Computed values

[r2SCAN meta-GGA] RbBe₃FeF₉ (space group P1) (remark: another spin order may be lower): net magnetic moment per f.u. = 4.00 μB
[r2SCAN meta-GGA] La₂Co₄Ge₃P (space group P4mm): net moment = 3.37 μB/formula unit
[r2SCAN meta-GGA] TiVMn2B2 (space group Fmm2) (remark: another spin order may be lower): magnetic moment = 2.90 μB per formula unit
[r2SCAN+rVV10] Sb₂AsSe (space group Cm): net moment per formula unit = 0.00 μB
[r2SCAN meta-GGA] NbFe₆Ge₆ (space group P6/mmm): net magnetic moment = 0.00 μB per formula unit
[r2SCAN meta-GGA] antiperovskite Sr3SnO (space group Pm-3m): net magnetic moment = 0.00 μB per formula unit
[DFT (PBEsol)] SrNi₅ (space group P6/mmm): net moment per formula unit = 2.17 μB
[r2SCAN+rVV10] Tl₂CeScTe₄ (space group P2/m): magnetic moment = 0.00 μB/formula unit